Simulation summary

r²SCAN shifted to the HSE06 gap predicts that NaLi2BP2O8 (space group P-1) has a static index of refraction (electronic only) of 1.56, a high-frequency dielectric constant ε∞ of 2.42, a RI at 589 nm of 1.57, a long-wavelength Δn of 0.015, a birefringence at 589 nm of 0.015 and an Abbe's number of 92.

r²SCAN shifted to the HSE06 gap with spin–orbit coupling predicts that TlPbScCl6 (space group P-31c, No. 163) has a static index of refraction (electronic only) of 1.91, a high-frequency dielectric constant ε∞ of 3.64, a RI at 589 nm of 1.97, a long-wavelength Δn of 0.069, a birefringence at 589 nm of 0.081 and an Abbe's number of 21.

r²SCAN shifted to the HSE06 gap predicts that Y2P4O13 (space group C222_1, No. 20) has a static index of refraction (electronic only) of 1.60, a high-frequency dielectric constant ε∞ of 2.57, a RI at 589 nm of 1.61, a long-wavelength Δn of 0.034, a birefringence at 589 nm of 0.035 and an Abbe's number of 74.

r²SCAN+U+rVV10 shifted to the HSE06 gap predicts that NiSnF4 (space group C2, No. 5) has a static index of refraction (electronic only) of 1.80, a high-frequency dielectric constant ε∞ of 3.23, a RI at 589 nm of 1.85, a long-wavelength Δn of 0.135, a birefringence at 589 nm of 0.181 and an Abbe's number of 20.

r²SCAN shifted to the HSE06 gap predicts that CaCd5O6 (space group C2/m, No. 12) has a static index of refraction (electronic only) of 2.18, a high-frequency dielectric constant ε∞ of 4.77, a RI at 589 nm of 2.31, a long-wavelength Δn of 0.002, a birefringence at 589 nm of 0.002 and a threshold energy for direct absorption of 1 per micrometer of 2.75 eV.

r²SCAN+U shifted to the HSE06 gap predicts that GaAlV2O6 (space group R3, No. 146) has a static index of refraction (electronic only) of 2.04, a high-frequency dielectric constant ε∞ of 4.18, a RI at 589 nm of 2.11, a long-wavelength Δn of 0.031, a birefringence at 589 nm of 0.036 and an Abbe's number of 17.

r²SCAN+rVV10 shifted to the HSE06 gap predicts that Rb2CaCl3F (space group Immm, No. 71) has a static index of refraction (electronic only) of 1.57, a high-frequency dielectric constant ε∞ of 2.47, a RI at 589 nm of 1.59, a long-wavelength Δn of 0.025, a birefringence at 589 nm of 0.027 and an Abbe's number of 53.

r²SCAN+rVV10 shifted to the HSE06 gap predicts that K3Pr2SmSe6 (space group C2/m) has a static index of refraction (electronic only) of 2.29, a high-frequency dielectric constant ε∞ of 5.26, a RI at 589 nm of 2.46, a long-wavelength Δn of 0.139, a birefringence at 589 nm of 0.195 and an Abbe's number of 9.5.

r²SCAN+rVV10 shifted to the HSE06 gap predicts that Cs4RbCuO2Se (space group P4/mmm, No. 123) has a static index of refraction (electronic only) of 1.83, a high-frequency dielectric constant ε∞ of 3.37, a RI at 589 nm of 1.91, a long-wavelength Δn of 0.012, a birefringence at 589 nm of 0.024 and a threshold energy for direct absorption of 1 per micrometer of 2.71 eV.

r²SCAN shifted to the HSE06 gap gives BaPdRhO6 (space group P312, No. 149) a static index of refraction (electronic only) of 3.01, a high-frequency dielectric constant ε∞ of 9.08, a RI at 589 nm of 1.28, a long-wavelength Δn of 0.511, a birefringence at 589 nm of 1.377 and a threshold energy for direct absorption of 1 per micrometer of 1.22 eV.

r²SCAN+rVV10 shifted to the HSE06 gap gives C4H10CuN2O4 (space group C2/m, No. 12) a static index of refraction (electronic only) of 1.62, a high-frequency dielectric constant ε∞ of 2.62, a RI at 589 nm of 1.64, a long-wavelength Δn of 0.137, a birefringence at 589 nm of 0.145 and an Abbe's number of 46.

r²SCAN shifted to the HSE06 gap gives Na2Bi5AuO11 (space group P4/mbm, No. 127) a static index of refraction (electronic only) of 2.29, a high-frequency dielectric constant ε∞ of 5.24, a RI at 589 nm of 2.40, a long-wavelength Δn of 0.105, a birefringence at 589 nm of 0.117 and a threshold energy for direct absorption of 1 per micrometer of 3.24 eV.